{"formula": "KLi3Np2S6", "sg": "C2/m, #12", "xc": "r2SCAN meta-GGA", "hole mass (along b) [m_e]": 0.84, "hole mass (along a) [m_e]": 4.5}